Simulation summary

formula & symmetry & system & method & remark & result \\
\hline
cubic Ag2HfIn & Fm-3m, no. 225 & - & r2SCAN & - & elastic constant C11 127 GPa; elastic constant C12 117 GPa; elastic constant C44 67.8 GPa \\
triclinic PdAuF5 & P-1, no. 2 & - & r2SCAN & - & elastic constant C44 31.6 GPa; elastic constant C55 18.2 GPa; elastic constant C66 9.9 GPa; elastic constant C14 9.0 GPa; elastic constant C15 -6.5 GPa; elastic constant C16 -2.7 GPa \\
columbite-type zinc metavanadate & - & Mo at the vanadium position & r²SCAN with HSE06 band edges & further charges may be stable & zero-phonon line for hole capture in charge state 0 2.70 eV; relaxation energy E_rel (hole capture, initial charge 0) 0.78 eV; ⟨ħω⟩ (h⁺ capture, initial q = 0) 79 meV; photoluminescence peak energy for radiative recombination of a valence-band hole with the defect in charge state 0 1.92 eV \\
monoclinic Y6Ge2SiTe3 & C2/m, no. 12 & - & r²SCAN+rVV10 & - & unscreened Drude plasma energy 1.82 eV; smallest principal Drude plasma energy ħω_p 1.67 eV; lowest volume plasmon energy Ep 15.29 eV; solar energy absorption of an opaque layer 61 %; light transmittance τv of a 10 nm layer 41 %; spectral width of the hyperbolic regime 0.00 eV \\
Sc2TeS2 & Immm & interstitial Sc & r²SCAN+rVV10 with HSE06 band edges & further charges may be stable & number of unpaired electrons per defect of charge +3 0.00; number of unpaired electrons per defect of charge +2 1 \\
LiAc2AgO4 & P4/mmm & (101) surface & r2SCAN & - & γ_surf 0.79 J/m² \\
Sr5LaMg6 & Immm & - & r2SCAN & - & unscreened Drude plasma energy 2.80 eV; smallest principal Drude plasma energy ħω_p 2.51 eV; lowest volume plasmon energy Ep 9.41 eV; localised surface plasmon Q factor (−ε1/ε2) for 633 nm light 0.50; solar energy absorption of an opaque layer 38 %; light transmittance τv of a 10 nm layer 41 % \\
hexagonal La3AgSiSe7 & P63, no. 173 & Sr at the Ag position, under the most favorable growth conditions for the defect & r²SCAN with HSE06 band edges & - & defect formation energy ΔHD,q (q = +1, EF = EV) 0.49 eV; defect formation energy ΔHD,q (q = 0, EF = EV) 2.80 eV \\
LiCeO2 & P21/c & - & r²SCAN+U & - & cv at 298 K 0.456 kJ/(kg K) \\
tetragonal BaFe2AsP & I4mm, no. 107 & - & r2SCAN & - & Néel transition temperature 251 K; magnetic transition temperature (MFA) 517 K; θCW -1170 K; magnon bandwidth 321 meV; maximum magnon velocity v_max 110 km/s \\
orthorhombic R-13 & Cmc21, no. 36 & - & r²SCAN+rVV10 & - & number of 2p electrons per carbon atom in filled states 1.2; centre of gravity of the occupied C 2p states with respect to the top of the valence band -7.22 eV; number of 3p electrons per chlorine atom in filled states 5.1; centre of gravity of the occupied Cl 3p states with respect to the top of the valence band -0.82 eV; number of 2p electrons per fluorine atom in filled states 5.3; centre of gravity of the occupied F 2p states with respect to the top of the valence band -4.30 eV \\
triclinic Ge8Se7S & P-1, no. 2 & S vacancy & r²SCAN+rVV10 with HSE06 band edges & further charges may be stable & transition level ε(+2/0) measured from the VBM 0.42 eV; transition level ε(+2/0) measured down from the CBM 0.99 eV; transition level ε(0/-1) measured from the VBM 0.81 eV; transition level ε(0/-1) measured down from the CBM 0.60 eV; transition level ε(-1/-2) measured from the VBM 0.98 eV; transition level ε(-1/-2) measured down from the CBM 0.43 eV \\
tetragonal HfNiPd & I4mm, no. 107 & - & r2SCAN & - & number of 5d electrons per hafnium atom in filled states 3.0; centroid of the occupied Hf 5d PDOS (EF = 0) -2.54 eV; number of 3d electrons per nickel atom in filled states 8.9; centroid of the occupied Ni 3d PDOS (EF = 0) -1.46 eV; number of 4d electrons per palladium atom in filled states 9.2; centroid of the occupied Pd 4d PDOS (EF = 0) -3.42 eV \\
hexagonal Ta2Al & P63/mmc, no. 194 & - & vdW-DF3-opt2 & - & mean density of states in a window of roughly ±0.2 eV centred on EF 0.663 states/eV per atom \\
Ru3Be17 & Im-3 & - & r2SCAN & - & elastic constant C11 326 GPa; elastic constant C12 74.5 GPa; elastic constant C44 126 GPa \\
cubic TaNbW2(110) slab & Fm-3m, no. 225 & 6.8-Å-thick slab & r²SCAN+SOC & - & mean density of states in a window of roughly ±0.2 eV centred on EF 0.896 states/eV per atom \\
orthorhombic copper cadmium germanium sulfide & - & Ge(3d) photoemission peak, reference: germanium, in space group 227 & r2SCAN & - & EB referred to the valence-band maximum (VBM) 30.53 eV; shift in binding energy 1.17 eV; ΔBE (initial-state contribution) 1.01 eV; relaxation contribution to the binding energy shift 0.16 eV \\
triclinic NbSe2Br2 & P-1, no. 2 & - & HSE06+SOC & - & S (undoped, 900 K) -288 uV/K \\
monoclinic Ba3Ga2Sn4 & C2/m, no. 12 & - & r2SCAN & - & unscreened Drude plasma energy 2.98 eV; smallest principal Drude plasma energy ħω_p 2.65 eV; lowest volume plasmon energy Ep 10.81 eV; solar energy absorption of an opaque layer 57 %; light transmittance τv of a 10 nm layer 27 %; spectral width of the hyperbolic regime 0.00 eV \\
Tl3Ni2F7 & Cmmm & - & r²SCAN+U+rVV10 & - & energy above the ground-state hull 7 meV atom⁻¹; mass density 8.02 g/cm³; formation energy E_f calculated with spin–orbit coupling (SOC) -2.072 eV per atom \\
trigonal GeSiC & P3m1, no. 156 & at 1.5 GPa & PBEsol & - & volume 13.7 Å³/atom \\
orthorhombic disilicon dinitride oxide & Cmc21, no. 36 & - & r2SCAN & - & implicit (volume expansion) part of the temperature derivative of the energy gap at 300 K -0.03 meV/K; lattice expansion contribution to the zero-point renormalization of the band gap -70 meV; implicit (lattice dilation) shift of Eg at 300 K from its static-lattice value -72 meV \\
monoclinic KIrCl6 & C2/c, no. 15 & - & r²SCAN+rVV10 shifted to the HSE06 gap & - & calculated offset of the absorption onset above the band gap 0.02 eV; direct optical absorption onset E_onset at 10 μm⁻¹ 1.64 eV; direct-transition absorption coefficient α(589 nm) 25 per μm; ideal PCE at 0.5 μm absorber thickness (direct transitions only) 32.3 % \\
trigonal NaTlSrCl6 & P-31c, no. 163 & - & r²SCAN+rVV10 & - & principal component of the electric field gradient at the sodium site 0.128 ×10²¹ V/m²; η of the EFG at Na 0.00; Na quadrupolar coupling magnitude 0.322 MHz; highest nuclear quadrupole resonance frequency of sodium 0.161 MHz; principal component of the electric field gradient at the thallium site 0.95 ×10²¹ V/m²; η of the EFG at Tl 0.00 \\
W5Ge3 & I4/mcm & (110) surface, ending in W2Ge over 2 W & r2SCAN & - & work function Φ 4.51 eV \\
Sc8ZrTi9B36 & R-3m & (10-14) surface & r2SCAN & - & work function Φ 4.05 eV \\
rhombohedral Ca3VI8 & R-3m, no. 166 & - & r²SCAN+U+rVV10 & - & size of the spin moment per vanadium atom with spin-orbit interaction included 2.73 μB \\
PdNi2B & Cmcm & Ga substituting for B, 1 in 6 & vdW-DF-cx & - & mean density of states in a window of roughly ±0.4 eV centred on EF 0.781 states/eV per atom \\
hexagonal CeCoSnH2 & P63/mmc, no. 194 & - & r2SCAN & - & number of 5s electrons per tin atom in filled states 1.4; centroid of the occupied Sn 5s PDOS (EF = 0) -7.43 eV; number of 5p electrons per tin atom in filled states 2.7; centroid of the occupied Sn 5p PDOS (EF = 0) -2.30 eV; number of 1s electrons per hydrogen atom in filled states 1.1; centroid of the occupied H 1s PDOS (EF = 0) -5.15 eV \\
Mg3BiN & Pm-3m & - & r2SCAN & - & bulk modulus 81 GPa \\
Cu (001)/CaO (001) (rock salt type) interface & - & - & r²SCAN+rVV10 with HSE06 band edges & - & electron barrier height 2.68 eV \\
tetragonal TaCuAu2 & P4/mmm, no. 123 & - & r2SCAN & - & DOS at the Fermi level (SOC included) 0.48 per eV per atom \\